1. Al₄CON₂ (I-42m): full matrix elements in PBEsol, on HSE06's bands full-matrix-element electron mobility 480 cm2/V·s